{"formula": "In2GaAsSb2", "sg": "I-4m2", "xc": "r²SCAN", "volume of the conventional unit cell (Z = 2) [Å³]": 369.6}
{"formula": "rock-salt SeY", "sg": "Fm-3m", "xc": "r²SCAN", "volume of the conventional unit cell (8 atoms) [Å³]": 191.0}
{"formula": "CsTaCl6 (cesium tantalum chloride)", "sg": "P312", "xc": "r²SCAN", "volume of the conventional unit cell (Z = 1) [Å³]": 302.6}
{"formula": "CaAg2Ge2 (calcium silver germanide)", "sg": "Fmmm", "xc": "r²SCAN", "volume of the conventional unit cell [Å³]": 407.3, "number of atoms in the cell": 20}
{"formula": "ordered VSi0.5Ge0.5", "sg": "Pmmm", "xc": "PET-OMAD-S (machine-learned potential)", "volume of the conventional unit cell [Å³]": 53.13, "number of atoms in the cell": 4}
{"formula": "Mn2AlGe2", "sg": "Cm", "xc": "r²SCAN", "volume of the conventional unit cell [Å³]": 455.7, "number of formula units Z": 6}
{"formula": "Cd2Cu4Ge2SSeTe6", "sg": "Cm", "xc": "r²SCAN", "volume of the conventional unit cell [Å³]": 854.9, "number of formula units Z": 2, "volume per atom [Å³]": 26.72}
{"formula": "Li7NiN2 (lithium nickel nitride)", "sg": "R-3m", "xc": "r²SCAN", "volume of the conventional unit cell (hexagonal axes) [Å³]": 846.0, "number of atoms in the cell": 60, "volume per atom [Å³]": 14.10}
{"formula": "Ti3Ru3C4 (titanium ruthenium carbide)", "sg": "P3m1", "xc": "optPBE-vdW", "volume of the conventional unit cell (10 atoms) [Å³]": 125.3, "volume per atom [Å³]": 12.54}
{"formula": "FeAs (iron arsenide)", "sg": "P4/nmm", "xc": "r²SCAN", "volume of the conventional unit cell [Å³]": 84.20, "number of formula units Z": 2}
{"formula": "PdPt3Se8", "sg": "R-3", "xc": "GGA-PBEsol", "volume of the conventional unit cell (hexagonal axes) [Å³]": 693.5, "number of formula units Z": 3}
{"formula": "Br2Sr2Te", "sg": "R-3m", "xc": "HSE06+D3", "volume of the conventional unit cell (hexagonal axes, 15 atoms) [Å³]": 565.1, "volume per atom [Å³]": 37.67}
{"formula": "C22H12O4", "sg": "P-1", "xc": "r²SCAN+rVV10", "volume of the conventional unit cell [Å³]": 731.9, "number of formula units Z": 2}
{"formula": "LiLa2AuO2S2", "sg": "P-4m2", "xc": "HSE", "volume of the conventional unit cell (8 atoms) [Å³]": 143.8}
{"formula": "intermetallic YScNi", "sg": "P-62m", "xc": "BEEF-vdW", "volume of the conventional unit cell [Å³]": 193.2, "number of atoms in the cell": 9, "volume per atom [Å³]": 21.47}
{"formula": "ordered Mg0.5Zn0.5S", "sg": "Pmc21", "xc": "HSE", "volume of the conventional unit cell [Å³]": 170.4, "number of atoms in the cell": 8}